First-principles data

MnPO₄ (C2/c, #15), at 300 K by r2SCAN+U -> 50% thermal conductivity accumulation frequency at 100 nm grain size 112 1/cm, 90% thermal conductivity accumulation frequency at 100 nm grain size 319 1/cm
Ba₄N₂FI (R-3m, #166) by DFT-r2SCAN (remark: without LO-TO splitting) -> highest Γ-point phonon frequency 409 1/cm